DFT results

Al$_{3}$IrTiW [Amm2] / PBEsol / conventional cell volume: 176.4 Å³ / number of atoms in the cell: 12
CdSnAsSb [R3m] / PET-OMat-S (machine-learned potential) / unit cell volume (hexagonal axes, 12 atoms): 395.5 Å³
TaMnS4 [P2/m] / rVV10 / volume of the unit cell (6 atoms): 116.6 Å³ / volume per atom: 19.44 Å³
Ge2Te2S [Cmc21] / MACE-MPA-0 (machine-learned potential) / volume of the unit cell: 529.6 Å³ / number of atoms in the cell: 20
Ba3ZrSn2O9 [P-3m1] / SevenNet-l3i5 (machine-learned potential) / volume of the unit cell: 223.4 Å³ / number of formula units Z: 1
CuGaMgPd [F-43m] / BLYP / unit cell volume: 251.1 Å³ / number of formula units Z: 4
In2S3 [R-3] / MACE-MPA-0 (machine-learned potential) / unit cell volume (hexagonal axes, 30 atoms): 703.7 Å³
BiCaHMg [P4/nmm] / PBEsol / volume of the conventional unit cell (8 atoms): 170.4 Å³
barium monoferrite (BaFe$_{2}$O$_{4}$) [Cmc2$_{1}$] / r2SCAN+U / unit cell volume (Z = 8): 872.5 Å³
InLuO$_{3}$ [C2/m] / PBE / unit cell volume: 278.1 Å³ / number of atoms in the cell: 20
Cu$_{3}$Nb$_{2}$O$_{8}$ [P-1] / r2SCAN / cell volume V: 149.8 Å³ / number of atoms in the cell: 13
Cu$_{2}$InSr$_{2}$ [Cmmm] / r2SCAN / unit cell volume (Z = 2): 260.7 Å³
AcTh2P2 [I4/mmm] / r2SCAN / cell volume (Z = 2): 305.3 Å³
Al$_{2}$SSe [R3m] / r2SCAN+rVV10 / volume of the conventional unit cell (hexagonal axes): 559.5 Å³ / number of formula units Z: 6
zinc-blende ZnO / r2SCAN+rVV10 / conventional cell volume (8 atoms): 93.52 Å³ / volume per atom: 11.69 Å³
GaNaPd$_{2}$Se$_{4}$ [P4/nmm] / HSE06 / volume of the conventional unit cell: 360.0 Å³ / number of atoms in the cell: 16 / volume per atom: 22.50 Å³
InO$_{6}$V$_{3}$ [R3] / HISS / unit cell volume (hexagonal axes, 30 atoms): 318.9 Å³
Ni$_{3}$Si$_{2}$Ti [P-6m2] / PBEsol / cell volume: 71.51 Å³ / number of formula units Z: 1
Te4Sb3AsCl4 [Cm] / r2SCAN+D3(BJ) / volume of the conventional unit cell (24 atoms): 744.3 Å³
GaAl4As5 [I-4m2] / GFN1-xTB (tight binding) / cell volume V: 442.7 Å³ / number of atoms in the cell: 20 / volume per atom: 22.14 Å³
C$_{2}$NbZr [P4/mmm] / PBE / unit-cell volume (4 atoms): 48.13 Å³
Al$_{3}$As$_{6}$Ga$_{4}$P [R3m] / SevenNet-0 (machine-learned potential) / volume of the unit cell (hexagonal axes, 42 atoms): 974.5 Å³
Al$_{6}$AuNiPt$_{2}$ [P3m1] / HSE06 / cell volume V (10 atoms): 156.4 Å³
AlCo$_{2}$Si$_{2}$ [P-3m1] / HSE06 / volume of the unit cell: 59.31 Å³ / number of formula units Z: 1